Simulation summary

1. Ni2GeO4 [Pnma]: r²SCAN+U unit cell volume 298.8 Å³, number of formula units Z 4
2. Ga [Cmcm]: MS1 unit cell volume (4 atoms) 73.20 Å³
3. Ba2SrIn2AsP3 [Cm]: r²SCAN unit cell volume 519.7 Å³, number of atoms in the cell 18
4. Cd5Te4S [R3m]: r²SCAN+rVV10 unit cell volume (hexagonal axes, 30 atoms) 976.8 Å³
5. W4NbMoGe4Si8 [Amm2]: GGA-PBEsol cell volume V (Z = 2) 505.4 Å³
6. perovskite KMgF3: revPBE cell volume V 69.95 Å³, number of atoms in the cell 5
7. ZnCN2 [R-3m]: GGA-PBEsol unit-cell volume (hexagonal axes, Z = 3) 126.1 Å³
8. CuInGeO4 [I-4]: HSE unit cell volume 210.0 Å³, number of formula units Z 2
9. Gd2Ni7P4 [Pmn21]: PBE+U unit cell volume 352.0 Å³, number of formula units Z 2
10. Ca2MgTe3 [Immm]: LDA cell volume V 341.6 Å³, number of atoms in the cell 12, volume per atom 28.47 Å³
11. K2Y3BO4N2 [R-3m]: r²SCAN volume of the conventional unit cell (hexagonal axes, Z = 3) 554.0 Å³
12. Cu2ZrTeS2 [C2/m]: PET-OMAD-S (machine-learned potential) unit cell volume (Z = 4) 472.3 Å³
13. GeSiN2O [Cc]: GGA-PBEsol unit-cell volume 516.3 Å³, number of formula units Z 8
14. InGaNAs [R3m]: LDA unit-cell volume (hexagonal axes, Z = 3) 220.6 Å³, volume per atom 18.38 Å³
15. zircon-type YVO4: PBE0 unit cell volume 317.5 Å³, number of formula units Z 4
16. Hg7InS6Cl5 [P-1]: optB86b-vdW volume of the conventional unit cell 971.7 Å³, number of atoms in the cell 38, volume per atom 25.57 Å³
17. Ca2CdAsSb [Cmc21]: r²SCAN unit cell volume (Z = 4) 559.4 Å³
18. Sr2MgAl2In [Cm]: GGA-PBEsol unit-cell volume 324.7 Å³, number of formula units Z 2, volume per atom 27.06 Å³
19. InGaAlAs3 [Cm]: AM05 cell volume V 294.9 Å³, number of formula units Z 2, volume per atom 24.57 Å³
20. SnGe [P-3m1]: PET-MAD-S 1.6 (machine-learned potential) unit cell volume 117.9 Å³, number of atoms in the cell 4, volume per atom 29.46 Å³
21. ZrAgZn2 [Fm-3m]: GGA-PBEsol cell volume (16 atoms) 259.2 Å³
22. Ag2ZnAlTe4 [Fmm2]: GGA-PBEsol volume of the conventional unit cell (Z = 4) 937.9 Å³
23. BaAl2 [Fd-3m]: optB88-vdW volume of the unit cell (24 atoms) 634.6 Å³
24. Y2AlTaO7 [P21]: r²SCAN volume of the conventional unit cell 513.0 Å³, number of formula units Z 4
25. MgHg5S6 [P3m1]: PET-OMat-S (machine-learned potential) volume of the unit cell 315.9 Å³, number of formula units Z 1
26. Cu3Al [P63/mmc]: MS-PBEl unit cell volume (8 atoms) 96.32 Å³
27. Hf4VO8 [Pmmn]: r²SCAN volume of the unit cell 317.7 Å³, number of formula units Z 2
28. Na2InGaH4 [Amm2]: r²SCAN cell volume V 258.3 Å³, number of atoms in the cell 16
29. SrPtAs2 [P2/m]: GGA-PBEsol volume of the conventional unit cell (4 atoms) 91.52 Å³, volume per atom 22.88 Å³
30. Ag5Pb2O6 [P-31m]: r²SCAN volume of the conventional unit cell (13 atoms) 198.1 Å³, volume per atom 15.24 Å³
31. BaCN2 [I4/mcm]: r²SCAN unit cell volume (16 atoms) 261.3 Å³
32. ZnNiBi2 [P-3m1]: vdW-DF-C09 cell volume V 86.18 Å³, number of atoms in the cell 4, volume per atom 21.55 Å³